monoclinic Y₂Mo₄O₁₅ (space group No. 14), point defect Cl_O, Wyckoff 4e, fractional coordinates (0.28, 0.65, 0.08), defect formation energy minimized over allowed chemical potentials | r²SCAN with HSE06 band edges (remark: further charges may be stable) | energy of formation for net charge +1 with the electron chemical potential at the VBM -1.57 eV | energy of formation for net charge 0 with the electron chemical potential at the VBM 1.95 eV
orthorhombic BaAg₃Ga₂ (space group No. 63) | r²SCAN | width of the hyperbolic region 0.00 eV | avg. Im ε_inter for λ from 800 to 2500 nm 41
trigonal RbK₂YbV₂O₈ (space group No. 164) | r²SCAN | V/N 16.4 A^3/atom
CsNaNpCl6 (space group P-31c) | r²SCAN+U | ΔH_f -2.18 eV per atom
strontianite (SrCO3) (space group Pnma), Li on Sr's site, in the growth that favours it most | r²SCAN with HSE06 band edges (remark: further charges may be stable) | defect formation energy at mid-gap 0.17 eV
glassy (SiO₂)₀.₅₄(B₂O₃)₀.₂₄₁(Al₂O₃)₀.₂₁₉ | r²SCAN+rVV10 (remark: a learned potential made the glass; this method failed its lab check; its conductivities tend to be low) | Allen–Feldman thermal conductivity κ_AF at T = 600 K 0.986 W/mK
tetragonal Ag₂CdSiTe₄ (space group No. 121) | HSE | calculated direct gap E_g^dir 1.11 eV | calculated band gap with SOC 0.88 eV | calculated direct gap E_g,dir with spin-orbit coupling included 0.88 eV
trigonal Ti₆ON₂ (space group No. 162) | r²SCAN | maximum ρλ over the transport axes 20.7 ×10⁻¹⁶ Ω m²
amorphous Si8Se78Te14 | r²SCAN+rVV10 (remark: a learned potential made the glass) | c_v (harmonic, 500 K) 0.299 kJ/(kg K) | c_v (harmonic, 600 K) 0.301 kJ/(kg K)
1L-CdCl₂/1L-WSe₂ | r²SCAN+rVV10 with HSE06 band edges | CBO (CdCl₂ − WSe₂) -0.0320 eV
R3̄m Bi₂GeTe₄ (0001) on a Pnma SrV₂O₆ (100) substrate | r²SCAN+rVV10 with HSE06 band edges | VBO (Bi₂GeTe₄ − SrV₂O₆) 3.53 eV
Ti2Pd9Pt (space group P4/mmm) | r²SCAN | partial DOS of Ti 3d states at E_F per eV and Ti atom 0.63 | partial DOS of Pd 4d states at E_F per eV and Pd atom 0.52 | partial DOS of Pt 5d states at E_F per eV and Pt atom 1.21
orthorhombic NbIrS₄ (space group No. 31) | HSE06 + SOC | intrinsic electron or hole concentration at 600 K 9.2e+16 cm⁻³ | intrinsic electron or hole concentration at 900 K 2.4e+18 cm⁻³
Sn3S2Se4 (space group P-3m1), +4.5% biaxial strain in the (0001) plane, other dimensions held | PET-OMAD-S+D3(BJ) (machine-learned potential) (remark: doubtful: it relaxed to a cell whose proportions differ from the given one's by over 8%) | wavenumber of the lowest-lying optical phonon at the Brillouin zone centre (negative if imaginary) 27.29 cm-1
orthorhombic Lu₂Ni₂Al (space group No. 71) | r²SCAN | imaginary part of the interband dielectric function at 0.5 eV 75 | imaginary part of the interband dielectric function at 0.75 eV 44 | imaginary part of the interband dielectric function at 1 eV 29 | imaginary part of the interband dielectric function at 1.25 eV 24 | imaginary part of the interband dielectric function at 1.5 eV 21 | imaginary part of the interband dielectric function at 2 eV 17
orthorhombic CdGaON (space group No. 29), point defect V_Cd, Δμ from equilibrium with the host's decomposition products | r²SCAN with HSE06 band edges | defect formation energy at mid-gap 3.82 eV
SnTiBr6 (space group Fm-3m) | HSE06+BSE | binding energy of the first direct exciton 0.669 eV
cubic YRhTe (space group No. 216) | HSEsol+SOC | calculated band-gap energy 0.73 eV
F4̄3m SiGe (110) on a P6₃/mmc BN (0001) substrate | r²SCAN+rVV10 | work of separation W_sep 0.275 J/m^2 | minimum atom–atom distance between film and substrate 3.35 Å | dipole potential step across the interface 0.478 eV
Rb2HgNpCl6 (space group R3), 237Np Mössbauer spectrum | r²SCAN | Np Mössbauer isomer shift with respect to NpAl₂ -5 mm/s
trigonal LaPdPt₂Ga₂ (space group No. 164) | r²SCAN | CIELAB lightness L* 80 | CIE a* 1 | b* (CIELAB color) 5 | chroma C* 6
HoAgSn (space group P63mc), (0001) surface, ending in half a plane of Ho over Ag and, on the other side, ending in half a plane of Ho over Sn | r²SCAN | surface energy γ̄ (mean of top and bottom surfaces) 1.37 J/m^2 | mean tensile surface stress averaged over in-plane directions -0.2 N/m
monoclinic RhPtZn (space group No. 6) | r²SCAN | imaginary part of the interband dielectric function at 0.5 eV 111 | imaginary part of the interband dielectric function at 0.75 eV 63 | imaginary part of the interband dielectric function at 1 eV 45 | imaginary part of the interband dielectric function at 1.25 eV 41 | imaginary part of the interband dielectric function at 1.5 eV 34 | imaginary part of the interband dielectric function at 2 eV 20
tetragonal MoPd₁₂Sn₃ (space group No. 123) | r²SCAN | free-carrier plasma frequency 2.47 eV | v_F,rms 3.34 ×10⁵ m/s | ρ·λ 29.2 ×10⁻¹⁶ Ω m² | ω_p,min 1.82 eV | largest principal value of ω_p 2.73 eV | product of bulk resistivity and mean free path (ρ_0λ) along the optimal axis 23.9 ×10⁻¹⁶ Ω m²